Computed values

| crystal | space group | theory | remark | result |
|---|---|---|---|---|
| CaTi2S4 | C2/m | GGA-PBEsol | - | unit cell volume (14 atoms) 272.7 Å³ |
| RbBePO4 (rubidium beryllium phosphate) | Pna2_1 | r²SCAN | - | unit cell volume 371.3 Å³; number of formula units Z 4 |
| CeB6 (cerium hexaboride) | Pm-3m | PBE0 | - | unit cell volume 70.14 Å³; number of atoms in the cell 7 |
| Cu2AgSn | Fm-3m | r²SCAN | - | unit cell volume (Z = 4) 250.6 Å³ |
| B2 MnPd | Pm-3m | HISS | not the ground state | unit cell volume (Z = 1) 31.58 Å³ |
| Ti6IrGa | Pm-3 | r²SCAN | - | unit cell volume 127.7 Å³; number of atoms in the cell 8 |
| tetragonal CsAuI3 | I4/mmm | MACE-MPA-0 (machine-learned potential) | - | unit cell volume 913.3 Å³; number of formula units Z 4 |
| SrPd5 | P6/mmm | r²SCAN+rVV10 | - | unit cell volume 109.6 Å³; number of atoms in the cell 6 |
| LiGaS2 (lithium thiogallate) | I-42d | B3LYP | - | unit cell volume (Z = 4) 331.2 Å³ |
| AgCuHgSnS4 | I-4 | AM05 | - | unit cell volume 360.2 Å³; number of formula units Z 2; volume per atom 22.52 Å³ |
| NiAs-type MgTe | P63/mmc | BLYP | - | unit cell volume (Z = 2) 113.8 Å³ |
| Li4PCl | R-3m | GGA-PBEsol | - | unit cell volume (hexagonal axes) 320.1 Å³; number of formula units Z 3 |
| Ge2STe | Pm | CHGNet 0.3.0 (machine-learned potential) | - | unit cell volume 101.7 Å³; number of formula units Z 1 |
| BiAs | R3m | GGA-PBEsol | - | unit cell volume (hexagonal axes) 162.6 Å³; number of formula units Z 3 |
| Ag2ZnGeSe3S | Cm | PET-OMAD-S (machine-learned potential) | - | unit cell volume 373.2 Å³; number of atoms in the cell 16 |
| TiBiCo2O6 | R3 | GGA-PBEsol | - | unit cell volume (hexagonal axes) 319.2 Å³; number of formula units Z 3 |
| TaVMoO8 | P1 | r²SCAN | - | unit cell volume (Z = 1) 146.8 Å³; volume per atom 13.34 Å³ |
| Rb3ScI6 | Fm-3m | GGA-PBE | - | unit cell volume (40 atoms) 2061 Å³ |
| Ga4BPAs4 | Imm2 | GFN1-xTB (tight binding) | - | unit cell volume 426.7 Å³; number of formula units Z 2; volume per atom 21.33 Å³ |
| UCu2P2O10 | C2/m | SevenNet-0 (machine-learned potential) | - | unit cell volume (30 atoms) 409.4 Å³ |
| SiHTe | R-3 | r²SCAN | - | unit cell volume (hexagonal axes) 1694 Å³; number of formula units Z 18 |
| Tl2SnS3 | C2/m | LAK | - | unit cell volume 719.3 Å³; number of formula units Z 4 |
| ordered ZrSiTe0.5S0.5 | P4mm | r²SCAN | - | unit cell volume (6 atoms) 119.5 Å³; volume per atom 19.92 Å³ |
| Mn2Be3B2 | C2/m | r²SCAN | - | unit cell volume 112.1 Å³; number of formula units Z 2; volume per atom 8.010 Å³ |
| IrAl | P3m1 | WC | - | unit cell volume 86.12 Å³; number of formula units Z 3 |
| PbGe | F-43m | GGA-PBE | - | unit cell volume (Z = 4) 267.6 Å³; volume per atom 33.45 Å³ |
| Pd3AgCu2 | P4/mmm | PET-OMAD-S (machine-learned potential) | - | unit cell volume (6 atoms) 83.16 Å³ |
| MgO (magnesium oxide) | Fm-3m | PBE+D3 | - | unit cell volume (Z = 4) 74.99 Å³ |
| Ca3V2O8 (calcium orthovanadate) | C2/m | r²SCAN | - | unit cell volume 337.8 Å³; number of atoms in the cell 26; volume per atom 12.99 Å³ |
| RbGeH3 (germylrubidium) | R3m | r²SCAN+rVV10 | - | unit cell volume (hexagonal axes) 261.3 Å³; number of atoms in the cell 15 |
| FeCo2Ir2ZnGa2 | P4mm | GGA-PBEsol | - | unit cell volume 99.11 Å³; number of formula units Z 1 |
| Y4GaScN6 | C2/m | HSE | - | unit cell volume 318.3 Å³; number of formula units Z 2; volume per atom 13.26 Å³ |